First-principles data

Compound	Space group	Method	Net magnetic moment [μB per formula unit]
potassium sodium hexafluorosilicate	P42/mmc	DFT-r2SCAN	0.00